Calculated properties

1. TiZrSnBaO₆ (space group #99), under biaxial strain of -2.25% in the (001) plane: MACE-MPA-0 (machine-learned potential) V/N 14.6 A^3/atom
2. cristobalite-type PNO (space group #24): HSEsol V/N 12.4 A^3/atom